DFT results

## ordered Ba0.375Sr0.5Ca0.125 (Immm, no. 71)
r2SCAN meta-GGA results
energy above the convex hull: 6 meV per atom
cohesive energy (E_coh): 1.93 eV atom⁻¹
density of states at the Fermi level: 0.60 per eV per atom
bare linear specific-heat coefficient γ_b: 1.41 mJ/(mol K²)
ρ_calc: 2.84 g/cc

## FeRuRhSn (F-43m, no. 216)
r2SCAN meta-GGA results
energy above the convex hull: 0.0 meV per atom
cohesive energy (E_coh): 5.17 eV atom⁻¹
density of states at the Fermi level: 0.52 per eV per atom
bare linear specific-heat coefficient γ_b: 4.88 mJ/(mol K²)
ρ_calc: 10.54 g/cc
spin-orbit-corrected formation energy per atom: -0.247 eV atom⁻¹